{"compound": "hexagonal molybdenum disilicide", "method": "PET-OMAD-S (machine-learned potential)", "conventional cell volume [Å³]": 119.0, "number of formula units Z": 3, "volume per atom [Å³]": 13.22}
{"compound": "rhombohedral magnesium hexafluorotitanate", "space_group": "R-3", "method": "r²SCAN", "volume of the conventional unit cell (hexagonal axes) [Å³]": 317.8, "number of formula units Z": 3}